Simulation summary

[r2SCAN] MgMn₃As₂ (P-62m): volume of the unit cell = 293.8 Å³, number of atoms in the cell = 18
[PBEsol+D3] K₃Cu₃As₂ (R-3m): volume of the unit cell (hexagonal axes, Z = 3) = 550.0 Å³
[SevenNet-0+D3(BJ) (machine-learned potential)] ZrAs₂O₆F₂ (P-3m1): volume of the unit cell (Z = 1) = 172.6 Å³, volume per atom = 15.69 Å³
[PBE+D3(BJ)] WSeTe (P6₃mc): volume of the unit cell (6 atoms) = 130.9 Å³, volume per atom = 21.82 Å³
[PBEsol] Sc6Cu4AlIn (Pmmm) (remark: doubtful: it relaxed to a cell whose proportions differ from the given one's by over 8%): volume of the unit cell = 214.2 Å³, number of formula units Z = 1
[PBE+D3(BJ)] LiAlI₄ (lithium tetraiodoaluminate) (P-4m2): volume of the unit cell (6 atoms) = 199.3 Å³
[PBEsol] ZnTe (zinc telluride) (Cmcm) (remark: doubtful): volume of the unit cell (Z = 4) = 183.2 Å³
[revTPSS] Ce3BiO4 (P4/mmm): volume of the unit cell = 145.7 Å³, number of formula units Z = 1
[r2SCAN] Er2Ni3Si5 (Ibam): volume of the unit cell = 584.0 Å³, number of atoms in the cell = 40, volume per atom = 14.60 Å³
[PBEsol] LiGaS₂ (lithium thiogallate) (P-4m2): volume of the unit cell (Z = 1) = 79.39 Å³
[r2SCAN+rVV10] NiCuAl₃ (R3m): volume of the unit cell (hexagonal axes) = 199.7 Å³, number of formula units Z = 3
[PBEsol] CaCuOS (Pmmm): volume of the unit cell = 64.13 Å³, number of formula units Z = 1
[MACE-MPA-0+D3(BJ) (machine-learned potential)] GaAl₂P₃ (C222₁): volume of the unit cell = 484.7 Å³, number of formula units Z = 4, volume per atom = 20.20 Å³
[HISS] Au₂Ag₇ (P-31m): volume of the unit cell (Z = 1) = 158.8 Å³, volume per atom = 17.64 Å³
[r2SCAN+rVV10] Cs₂TlInCl₆ (P2₁/c): volume of the unit cell = 657.6 Å³, number of formula units Z = 2
[r2SCAN] Y₄CuAl₁₂ (Im-3m): volume of the unit cell (Z = 2) = 635.8 Å³